CaMg4SnBi2 [Amm2], (010) surface by r²SCAN -> surface energy 0.56 J/m2
CaHfN2 [R-3m], at 600 K by r²SCAN -> frequency below which heat is carried in 100 nm grains (50%) 142 cm-1, frequency below which heat is carried in 100 nm grains (90%) 322 cm-1
LaTi2AlC [P4/mmm] by PBEsol -> elastic constant C33 217.8 GPa, elastic constant C44 26.49 GPa, Poisson's ratio (Hill average) 0.287, longitudinal speed of sound in a polycrystal 5.925 km/s, transverse speed of sound in a polycrystal 3.237 km/s, elastic Debye temperature 407.1 K
Gd2YCuAl3Si2 [Amm2] by r²SCAN -> mean Bader basin volume (Gd) 17.9 Å³, mean Bader basin volume (Y) 15.7 Å³, mean Bader basin volume (Cu) 21.5 Å³, mean Bader basin volume (Al) 14.9 Å³, mean Bader basin volume (Si) 28.4 Å³
Rb5Te2I2 [Cmce] by r2SCAN+rVV10 -> electrons per atom (filled shells, Rb 4p) 6.0, band centre from the valence band top (filled shells, Rb 4p) -11.58 eV, electrons per atom (filled shells, Te 5s) 1.9, band centre from the valence band top (filled shells, Te 5s) -9.63 eV, electrons per atom (filled shells, Te 5p) 5.1, band centre from the valence band top (filled shells, Te 5p) -1.18 eV
Sc2W4Si5 [Ibam] by r²SCAN -> electrons per atom (filled shells, Sc 3d) 2.0, band centre from the Fermi level (filled shells, Sc 3d) -2.53 eV, electrons per atom (filled shells, W 5d) 5.3, band centre from the Fermi level (filled shells, W 5d) -3.07 eV, electrons per atom (filled shells, Si 3p) 2.9, band centre from the Fermi level (filled shells, Si 3p) -4.24 eV
Si(100) covered by cubic CuI(110), lattice match 3 by r2SCAN+rVV10 with HSE06 band edges -> valence offset (film less substrate) -0.500 eV, conduction offset (film less substrate) 0.940 eV
CsBC2F8 [P2_1/m] by r²SCAN -> field gradient Vzz (Cs) 4.72 ×10²¹ V/m², field gradient's asymmetry (Cs) 0.98, quadrupole coupling size (Cs) 0.392 MHz, highest NQR line (Cs) 0.075 MHz, field gradient Vzz (B) -1.20 ×10²¹ V/m², field gradient's asymmetry (B) 0.85